Computed values

Compound; System; Theory; Remark; E_form (E_F at midgap) [eV]
cation-ordered rock-salt trilithium niobate; O-site vacancy (VO), at (0.12, 0.12, 0.64), Wyckoff 24g, synthesis conditions most conducive to this defect; r²SCAN with HSE06 band edges; further charges may be stable; -0.13